Task: estimate the DFT-PBEsol result for monoclinic ZrTi2PdNi3P4 (Pm).
Answer: calculated band gap 0.00 eV

Task: estimate the LAK result for monoclinic Ba6BiB3S12 (P2_1/c).
Answer: calculated band gap 3.09 eV